First-principles data

| crystal | space group | theory | remark | result |
|---|---|---|---|---|
| Zn$_{2}$Ag$_{3}$KCl$_{8}$ | P2$_{1}$/m, no. 11 | r²SCAN | - | total magnetic moment 0.00 μB per formula unit |
| Y2Fe7B3 | P6/mmm | r²SCAN | - | net moment per formula unit 0.00 μB |
| CaBi2Te4 | R-3m | r²SCAN+rVV10 | - | net magnetic moment 0.00 μB/formula unit |
| InRh$_{2}$Lu | Fm$\bar{3}$m, no. 225 | r²SCAN+rVV10 | - | total magnetic moment 0.00 μB/formula unit |
| AlCuCs$_{2}$Cl$_{6}$ | C2, no. 5 | GGA-PBE | - | net moment 0.00 μB/formula unit |
| hexagonal diiron phosphide | - | WC | - | magnetic moment 2.74 μB per formula unit |
| AuK$_{3}$ | C2/m, no. 12 | r²SCAN+rVV10 | - | magnetic moment 0.00 μB/formula unit |
| Al$_{4}$Ga$_{4}$Cu$_{3}$Ni | R3m, no. 160 | r²SCAN | - | total spin moment 0.00 μB per formula unit |
| TiTaHf$_{2}$O$_{8}$ | Pmm2, no. 25 | r²SCAN | another spin order may be lower | total magnetic moment 0.98 μB per formula unit |
| Ga$_{2}$MnLa | P4/mmm, no. 123 | DFT-LDA | another spin order may be lower | total magnetic moment per formula unit 2.94 μB |
| YAgCs$_{2}$Br$_{6}$ | I4/m, no. 87 | HSE | - | total spin moment 0.00 μB per formula unit |
| Mn$_{3}$Li$_{2}$Na$_{4}$O$_{6}$ | C2/c, no. 15 | r²SCAN | - | total magnetic moment 0.00 μB/formula unit |
| Ni$_{3}$Ta$_{2}$Si Laves phase | - | r²SCAN | - | magnetic moment per formula unit 2.9 μB |
| LaCoSi | P4/nmm | r²SCAN | - | total spin moment 0.34 μB/formula unit |
| ZnMg$_{2}$LaP$_{3}$ | P6$_{3}$/mmc, no. 194 | r²SCAN | - | total magnetic moment per formula unit 0.00 μ_B |
| ZnCu$_{2}$SiTe$_{4}$ | I$\bar{4}$, no. 82 | HSE | - | total spin moment 0.00 μB per formula unit |
| V11Ga2Al3 | P-4m2 | GGA-PBE | - | total spin moment 0.00 μB per formula unit |
| lanthanum stannate (La$_{2}$Sn$_{2}$O$_{7}$) | P2$_{1}$/c, no. 14 | r²SCAN | - | magnetic moment 0.00 μB/formula unit |
| Ir$_{2}$Y$_{6}$O | C2/m, no. 12 | r²SCAN | - | total magnetic moment 0.00 μB/formula unit |
| MnFeBiSrO$_{6}$ | R3, no. 146 | HSEsol | - | magnetic moment per formula unit 8.0 μB |
| ZnCo$_{4}$Fe$_{6}$Zr | P$\bar{4}$m2, no. 115 | GGA-PBE | - | net moment per formula unit 18.6 μB |
| AgPdBa$_{6}$ | P$\bar{3}$1c, no. 163 | r²SCAN | - | total spin moment 0.36 μB per formula unit |
| In$_{3}$Rh$_{4}$Dy | I4/mmm, no. 139 | r²SCAN | 4f moments left out | net moment per formula unit 0.00 μB |
| Nb$_{5}$S$_{8}$F$_{2}$ | R3m, no. 160 | r²SCAN+rVV10 | - | total magnetic moment per formula unit 0.00 μB |